{"formula": "C3H5ClN2O", "sg": "P21/c", "xc": "r²SCAN+rVV10", "principal EFG component V_zz at the O site [×10²¹ V/m²]": 25.9, "electric field gradient asymmetry η at the oxygen nucleus": 0.70, "magnitude of C_Q(O) [MHz]": 16.1, "highest O NQR frequency [MHz]": 4.46, "principal EFG component V_zz at the Cl site [×10²¹ V/m²]": 5.13, "electric field gradient asymmetry η at the chlorine nucleus": 0.31}
{"formula": "Ca2TaPt4Ge3", "sg": "P-4m2", "xc": "r²SCAN", "principal EFG component V_zz at the Ca site [×10²¹ V/m²]": -0.85, "electric field gradient asymmetry η at the calcium nucleus": 0.42, "magnitude of C_Q(Ca) [MHz]": 0.837, "highest Ca NQR frequency [MHz]": 0.176, "electric field gradient asymmetry η at the tantalum nucleus": 0.00}
{"formula": "CrNiRhIr", "sg": "Pmm2", "xc": "r²SCAN", "principal EFG component V_zz at the Cr site [×10²¹ V/m²]": -2.08, "electric field gradient asymmetry η at the chromium nucleus": 0.26, "magnitude of C_Q(Cr) [MHz]": 7.53, "highest Cr NQR frequency [MHz]": 3.81, "principal EFG component V_zz at the Ni site [×10²¹ V/m²]": 2.62, "electric field gradient asymmetry η at the nickel nucleus": 0.19}
{"formula": "ordered GeBr1.5Cl0.5", "sg": "C2/m", "xc": "r²SCAN+rVV10", "principal EFG component V_zz at the Cl site [×10²¹ V/m²]": 9.78, "electric field gradient asymmetry η at the chlorine nucleus": 0.14, "magnitude of C_Q(Cl) [MHz]": 19.3, "highest Cl NQR frequency [MHz]": 9.69}
{"formula": "TaNbCrMn", "sg": "P4mm", "xc": "r²SCAN", "principal EFG component V_zz at the Mn site [×10²¹ V/m²]": -1.09, "electric field gradient asymmetry η at the manganese nucleus": 0.00, "magnitude of C_Q(Mn) [MHz]": 8.68, "highest Mn NQR frequency [MHz]": 2.60}
{"formula": "GaAm3O6", "sg": "Cmc21", "xc": "r²SCAN", "principal EFG component V_zz at the Ga site [×10²¹ V/m²]": -4.64, "electric field gradient asymmetry η at the gallium nucleus": 0.83, "magnitude of C_Q(Ga) [MHz]": 19.2, "highest Ga NQR frequency [MHz]": 10.6}
{"formula": "Ba3YSe4", "sg": "Cmmm", "xc": "r²SCAN+rVV10", "principal EFG component V_zz at the Y site [×10²¹ V/m²]": -1.81, "electric field gradient asymmetry η at the yttrium nucleus": 0.87}
{"formula": "RbSr3Br7", "sg": "C2/m", "xc": "r²SCAN+rVV10", "principal EFG component V_zz at the Rb site [×10²¹ V/m²]": -4.76, "electric field gradient asymmetry η at the rubidium nucleus": 0.27, "magnitude of C_Q(Rb) [MHz]": 15.4, "highest Rb NQR frequency [MHz]": 7.78}